Calculated properties

| Compound | Space group | Theory | Result |
|---|---|---|---|
| Sr$_{2}$HgBr$_{6}$ | P2$_{1}$/c | r2SCAN+rVV10 | per-atom electron population of the occupied Hg(5d) states 10; mean energy of the filled mercury 5d states measured from the valence band edge -5.67 eV; per-atom electron population of the occupied Br(4p) states 5.7; mean energy of the filled bromine 4p states measured from the valence band edge -1.61 eV |
| Sc2RhGe | P21/m | r²SCAN | per-atom electron population of the occupied Ge(4p) states 3.3; germanium 4p band centre (filled states only, Fermi level at zero) -2.77 eV |
| HfFe$_{3}$Si$_{2}$ | C2/m | r²SCAN | per-atom electron population of the occupied Hf(5d) states 3.2; hafnium 5d band centre (filled states only, Fermi level at zero) -2.84 eV; per-atom electron population of the occupied Fe(3d) states 6.8; iron 3d band centre (filled states only, Fermi level at zero) -2.72 eV; per-atom electron population of the occupied Si(3p) states 3.1; silicon 3p band centre (filled states only, Fermi level at zero) -4.08 eV |
| SrPtP$_{2}$O$_{7}$ | Imma | r²SCAN | per-atom electron population of the occupied Pt(5d) states 8.4; mean energy of the filled platinum 5d states measured from the valence band edge -3.34 eV; per-atom electron population of the occupied P(3p) states 1.0; mean energy of the filled phosphorus 3p states measured from the valence band edge -8.19 eV; per-atom electron population of the occupied O(2p) states 4.9; mean energy of the filled oxygen 2p states measured from the valence band edge -6.06 eV |
| CoFeAlO$_{4}$ | P4$_{1}$22 | r2SCAN+U | per-atom electron population of the occupied O(2p) states 5.2; mean energy of the filled oxygen 2p states measured from the valence band edge -3.76 eV |
| ScTi$_{2}$In | Cmcm | r²SCAN | per-atom electron population of the occupied Sc(3d) states 1.9; scandium 3d band centre (filled states only, Fermi level at zero) -1.52 eV; per-atom electron population of the occupied Ti(3d) states 2.8; titanium 3d band centre (filled states only, Fermi level at zero) -1.37 eV; per-atom electron population of the occupied In(5s) states 1.2; indium 5s band centre (filled states only, Fermi level at zero) -6.17 eV |
| CsRbCdH$_{4}$ | Cmcm | r²SCAN | per-atom electron population of the occupied Cs(5p) states 6.0; mean energy of the filled cesium 5p states measured from the valence band edge -7.62 eV; per-atom electron population of the occupied Rb(4p) states 6.0; mean energy of the filled rubidium 4p states measured from the valence band edge -10.63 eV; per-atom electron population of the occupied Cd(4d) states 10; mean energy of the filled cadmium 4d states measured from the valence band edge -6.68 eV |
| Y$_{2}$MgAu$_{3}$ | P-3m1 | r²SCAN | per-atom electron population of the occupied Y(4d) states 2.3; yttrium 4d band centre (filled states only, Fermi level at zero) -2.71 eV; per-atom electron population of the occupied Au(5d) states 9.6; gold 5d band centre (filled states only, Fermi level at zero) -4.98 eV |
| C11H19NO | P-1 | r2SCAN+rVV10 | per-atom electron population of the occupied N(2p) states 3.7; mean energy of the filled nitrogen 2p states measured from the valence band edge -5.75 eV |
| C$_{26}$H$_{24}$CoN$_{10}$O$_{4}$S$_{4}$ | P-1 | r2SCAN+rVV10 | per-atom electron population of the occupied Co(3d) states 7.2; mean energy of the filled cobalt 3d states measured from the valence band edge -2.01 eV; per-atom electron population of the occupied C(2p) states 2.4; mean energy of the filled carbon 2p states measured from the valence band edge -5.97 eV; per-atom electron population of the occupied O(2p) states 5.0; mean energy of the filled oxygen 2p states measured from the valence band edge -5.37 eV |
| Y$_{6}$TeSe$_{3}$S$_{2}$ | C2/m | r²SCAN | per-atom electron population of the occupied Y(4d) states 2.2; per-atom electron population of the occupied Te(5s) states 1.6; tellurium 5s band centre (filled states only, Fermi level at zero) -13.10 eV; per-atom electron population of the occupied Te(5p) states 4.5; tellurium 5p band centre (filled states only, Fermi level at zero) -4.67 eV; per-atom electron population of the occupied Se(4p) states 4.6 |
| LaIrCuIn$_{5}$ | Imm2 | r²SCAN | per-atom electron population of the occupied La(5d) states 2.0; lanthanum 5d band centre (filled states only, Fermi level at zero) -2.34 eV; per-atom electron population of the occupied La(4f) states 0.2; lanthanum 4f band centre (filled states only, Fermi level at zero) -1.43 eV; per-atom electron population of the occupied Ir(5d) states 8.2; iridium 5d band centre (filled states only, Fermi level at zero) -2.55 eV |